| crystal | symmetry | case | method | remark | result |
|---|---|---|---|---|---|
| intermetallic Ti6WGa5 | C2/m | - | r²SCAN | - | occupation n_3d per Ti atom 2.9; Ti 3d-band center vs. EF (occupied states) -1.62 eV; occupation n_5d per W atom 5.1; W 5d-band center vs. EF (occupied states) -1.99 eV; occupation n_4s per Ga atom 1.1; Ga 4s-band center vs. EF (occupied states) -7.01 eV |
| Ca2Rh3Al9 | C2/c | - | r²SCAN | - | g(EF) 0.37 per eV per atom |
| barium scandium oxide (Ba3Sc2O7) | I4/mmm | (103) face, top layer half a layer of Ba, then O | r²SCAN | - | outward displacement of the outermost Ba atoms relative to the slab centre -0.25 Å |
| BaLaAs2S6 | P21/c | - | r2SCAN+rVV10 | - | occupation n_5p per Ba atom 6.0; DOS-weighted average of E − E_VBM over occupied Ba 5p states -12.61 eV; occupation n_5d per La atom 1.8; occupation n_4f per La atom 0.2; DOS-weighted average of E − E_VBM over occupied La 4f states -1.84 eV; occupation n_4s per As atom 1.8 |
| cesium rubidium tin iodide (CsRbSnI6) | F-43m | - | mBJ | - | computed largest spacing between adjacent energy levels near the Fermi level 2.523 eV; computed HOMO-LUMO energy gap ΔEHL 0.776 eV |
| CuNiCoFeO4 | P2/c | - | r2SCAN+U | - | enthalpy of formation -1.24 eV/atom |
| beryllium tin lead antimonide (Be2SnPbSb4) | I-4 | - | optPBE-vdW | - | average volume per atom 29.8 A^3/atom |
| AmZnPO | R-3m | - | r²SCAN | - | magnitude of ms(Am) with SOC 5.27 μB; net spin magnetic moment including spin–orbit interaction 5.83 μB per formula unit |
| SrCo2GeAs | I4mm | - | r²SCAN | - | bulk elastic modulus 69 GPa |
| cesium thallium plutonium oxide (Cs2TlPu3O12) | C2/m | - | r²SCAN | - | energy above the ground-state hull 35 meV/atom; cohesive energy per atom 4.91 eV/atom; crystal density 7.17 g/cm^3; formation energy with SOC -2.353 eV/atom |
| C16H14N4S2 | Pc | - | r2SCAN+rVV10 shifted to the HSE06 gap | - | n(0) 1.83; high-frequency dielectric constant ε∞ 3.36; n at 589 nm 1.88; birefringence Δn at long wavelengths 0.149; birefringence value (Δn) at λ = 589 nm 0.162; V-number 22 |
| α-O | C2/m | ε_[010] = -1%, uniaxial | r2SCAN+D3(BJ) | doubtful: two programs disagree under rVV10 | average volume per atom 17.7 A^3/atom |
| copper gold niobium sulfide (CuAuNb2S4) | P-3m1 | - | r²SCAN | - | CBM effective mass 0.30 mₑ |
| BaNp2S4 | Cmcm | - | r2SCAN+rVV10 | - | N(EF) with SOC 0.15 per eV per atom |
| Na6OSI2 | Fm-3m | - | HSE | - | computed lowest direct bandgap 3.46 eV; computed fundamental gap including spin–orbit effects 3.38 eV; computed minimum direct band gap with spin-orbit coupling 3.38 eV |
| C8H7BrN2 | P21/c | - | r2SCAN+SOC | - | hole-band spin splitting 0.00 meV; k-linear spin-splitting coefficient of the valence band 0.00 eV Å; spin splitting of the conduction band 0.00 meV; spin-splitting coefficient α for conduction electrons 0.00 eV Å |